DFT results

AgBiTi2O6 (Pmc2_1, No. 26) by HSE06 with spin-orbit coupling → overall proportion of CBM spin polarization along one axis from HSE06 97 %, valence-band-edge valley splitting calculated with HSE06 19 meV, offset of the smallest direct gap above the band gap from the HSE06 hybrid functional with spin-orbit interaction 0.10 eV
HfMnSi (Pnma, No. 62), (210) surface plane by DFT-r2SCAN → surface energy γ 1.98 J/m²
Y2Pd6Sb3 (P-62m, No. 189) by DFT-r2SCAN → mean Bader charge on yttrium atoms 1.78 e, mean Bader charge on palladium atoms -0.53 e, mean Bader charge on antimony atoms -0.13 e
AgIn3As2S2 (P-4m2, No. 115) by MACE-MPA-0 (machine-learned potential) → lowest ω_opt(Γ) (< 0 if imaginary) 43.34 cm^-1